Calculated properties

r2SCAN+U gives Na2InVF8 (No. 65) an energy above the convex hull of 20 meV per atom and a mass per unit volume of 3.72 g/cm³.
DFT-r2SCAN gives TaW4Ge2Si8 (No. 139) a cell volume per atom of 13.9 Å³ per atom.
DFT-r2SCAN predicts that Nb4GaAlC2 (No. 187) has a Re(ε) at 633 nm of 6.5 and an imaginary dielectric function ε_2(633 nm) of 16.
DFT-HSE06 gives LiCrPO4 (P21/m) a maximum absolute local magnetic moment on Cr (atomic-sphere integration) of 3.12 μ_B.
DFT-r2SCAN gives LaAg3Ti4O12 (No. 204) a highest Ti NQR frequency of 2.18 MHz, an EFG tensor eigenvalue V_zz for O of 2.91 ×10²¹ V/m², a (V_xx − V_yy)/V_zz at the O site of 0.91, a modulus of the oxygen nuclear quadrupole coupling e²Qq/h of 1.80 MHz and a highest O NQR frequency of 0.483 MHz.
DFT-r2SCAN gives PdGeS2Te (No. 12) (remark: doubtful: it includes the strain energy of another functional's geometry) a heat of formation of -0.35 eV per atom.
DFT-r2SCAN predicts that L12 CoPd3 has an EFG tensor eigenvalue V_zz for Co of 0.00 ×10²¹ V/m², an EFG tensor eigenvalue V_zz for Pd of -2.18 ×10²¹ V/m², a (V_xx − V_yy)/V_zz at the Pd site of 0.00, a modulus of the palladium nuclear quadrupole coupling e²Qq/h of 34.8 MHz and a highest Pd NQR frequency of 10.4 MHz.
rVV10 predicts that vulcanite copper monotelluride (No. 59) has a lowest optical phonon frequency at Γ (imaginary shown as negative) of 64.03 cm⁻¹.
DFT-PBEsol predicts that KSrI3 (No. 63) (remark: without LO-TO splitting) has a maximum zone-center phonon frequency (no LO-TO splitting) of 135 cm⁻¹.
DFT-r2SCAN gives NiGa2 (No. 139) a ħω_p (intraband, unscreened) of 6.71 eV, a minimum unscreened plasma energy over polarizations of 5.77 eV, an energy of the lowest plasmon mode of 14.82 eV, a solar absorptance α_s (opaque) of 37 %, a visible light transmission (VLT) through a 10 nm film of 26 % and a spectral width of the indefinite-permittivity range of 0.00 eV.
r2SCAN shifted to the HSE06 gap gives Na2HgGaF8 (No. 65) a long-wavelength refractive index of 1.71, a high-frequency dielectric constant ε_∞ of 2.92, an optical constant n at 589 nm of 1.16, a long-wavelength Δn of 0.323, a 589 nm birefringence of 1.737 and an optical absorption edge at 1 μm⁻¹ (direct transitions only) of 1.90 eV.
DFT-r2SCAN gives VRuP (No. 189) a heat of formation of -0.77 eV per atom.